[r²SCAN+D3(BJ)] HfPt2O6 (P-31m): volume of the unit cell (Z = 1) = 101.6 Å³
[DFT-r2SCAN] As3CuTi2 (P-4m2, tetragonal): volume of the unit cell = 96.48 Å³, number of atoms in the cell = 6, volume per atom = 16.08 Å³
[rev-vdW-DF2] tetragonal OSZr (P4/nmm, tetragonal): volume of the unit cell = 82.93 Å³, number of formula units Z = 2
[r²SCAN+rVV10] Ra3GeO (P63/mmc): volume of the unit cell = 331.5 Å³, number of atoms in the cell = 10
[DFT-r2SCAN] Mn5AgGe4 (P-3): volume of the unit cell (80 atoms) = 1213 Å³, volume per atom = 15.16 Å³
[PBE+U] FeNaO8Sn3 (Cm, monoclinic): volume of the unit cell = 359.8 Å³, number of formula units Z = 2, volume per atom = 13.84 Å³
[DFT-PBEsol] Hf3ZrTi2N6 (C2/m): volume of the unit cell = 259.9 Å³, number of formula units Z = 2
[rVV10] Pt3Se7TaTe (Pm, monoclinic): volume of the unit cell = 281.5 Å³, number of atoms in the cell = 12, volume per atom = 23.46 Å³
[HSE06+D3(BJ)] C10H8ClP3 (P-1, triclinic): volume of the unit cell (Z = 2) = 563.9 Å³
[PET-MAD-S 1.6 (machine-learned potential)] Pd7Au (Fm-3m): volume of the unit cell (Z = 4) = 489.4 Å³, volume per atom = 15.29 Å³
[DFT-PBEsol] TaSbO5 (Amm2): volume of the unit cell = 192.2 Å³, number of formula units Z = 2, volume per atom = 13.73 Å³
[optB88-vdW] MoSeTe (P-6m2, hexagonal): volume of the unit cell = 145.0 Å³, number of formula units Z = 2
[DFT-PBEsol] CsCl-type RuSi (Pm-3m, cubic): volume of the unit cell = 24.62 Å³, number of formula units Z = 1
[DFT-PBEsol] CNb5Sn3 (P6_3/mcm, hexagonal): volume of the unit cell (18 atoms) = 309.9 Å³
[PET-OMAD-S (machine-learned potential)] LiMgSr2 (P4mm, tetragonal): volume of the unit cell = 142.8 Å³, number of atoms in the cell = 4
[PET-OMat-S (machine-learned potential)] Ge2Pt5RuSi (Pm, monoclinic): volume of the unit cell = 139.4 Å³, number of atoms in the cell = 9
[DFT-r2SCAN] Ga4PAs2Sb (I-4): volume of the unit cell (16 atoms) = 375.8 Å³, volume per atom = 23.49 Å³
[DFT-r2SCAN] Au3Ho (Pmmn, orthorhombic): volume of the unit cell (8 atoms) = 155.9 Å³
[PET-OMat-S (machine-learned potential)] P3Sc7 (P6_3mc, hexagonal): volume of the unit cell = 395.3 Å³, number of formula units Z = 2
[r²SCANh] AlWO4 (C2/m): volume of the unit cell (Z = 4) = 276.5 Å³
[HISS] SrAg2GaGe (I4mm): volume of the unit cell = 218.6 Å³, number of formula units Z = 2
[DFT-r2SCAN] Au4BaO4Sr (I-4m2, tetragonal): volume of the unit cell (20 atoms) = 367.5 Å³
[DFT-r2SCAN] Al3Au2Sr3 (Cmcm, orthorhombic): volume of the unit cell = 857.0 Å³, number of atoms in the cell = 32
[vdW-DF-cx] FePd (Pm-3m, cubic) (remark: not the ground state): volume of the unit cell = 27.11 Å³, number of formula units Z = 1